Calculated properties

Calculations on FeBr3 (space group Pnnm) with r2SCAN+U+rVV10 yield a cell volume of 413.4 Å³ and a number of formula units Z of 4.